Compound, Symmetry, Method, Result
Sc2SeSi, Cmcm, r2SCAN, conventional cell volume 306.7 Å³; number of formula units Z 4; volume per atom 19.17 Å³
Ti8CuPdZn2, I4/mmm, PET-OMAD-S (machine-learned potential), conventional cell volume 372.0 Å³; number of formula units Z 2
AgGa2LiO4, P3m1, PET-OMAD-S+D3(BJ) (machine-learned potential), conventional cell volume 186.8 Å³; number of formula units Z 2
GaPdScY, Amm2, r2SCAN, conventional cell volume 169.2 Å³; number of formula units Z 2; volume per atom 21.15 Å³